Computed values

compound & symmetry & method & formation energy from the elements [eV per atom] & measured \\
\hline
HfNb$_{3}$N$_{4}$ & P$\bar{6}$m2, No. 187 & PET-MAD-S 1.6 (machine-learned potential) & -1.49 & - \\
Ca$_{5}$In$_{2}$Sb$_{6}$ & Pbam, No. 55 & r2SCAN & -0.94 & - \\
LaMn$_{2}$O$_{5}$(OH) & Cm, No. 8 & r2SCAN+rVV10 & -2.39 & - \\
CuNbCl6 & P1 & r2SCAN+D4 & -1.34 & - \\
LiMnCrO$_{4}$ & Imma, No. 74 & r2SCAN+U & -2.23 & - \\
LiTaS$_{2}$ & R3m, No. 160 & r2SCAN & -1.43 & - \\
Ca$_{7}$La$_{2}$Os & P2$_{1}$/m, No. 11 & r2SCAN & -0.03 & - \\
Ti$_{2}$SiO$_{6}$ & I4/mmm, No. 139 & PBE & -2.30 & - \\
La$_{2}$AsI$_{2}$ & P$\bar{3}$m1, No. 164 & r2SCAN+D4 & -1.82 & - \\
Mg3Ru2 & P4132 & r2SCAN & -0.14 & - \\
Cr(OH)$_{2}$ & I4$_{1}$22, No. 98 & r2SCAN & -1.27 & - \\
NaN3 & R-3m & PBEsol & -0.18 & formation enthalpy 21.7 kJ/mol (298.15 K) \\